WC gives ordered Cs0.5K0.5F (No. 123) (remark: doubtful: it includes the strain energy of another functional's geometry) an energy of mixing from CsF and KF in the Fm-3m structure of 48.57 meV/atom.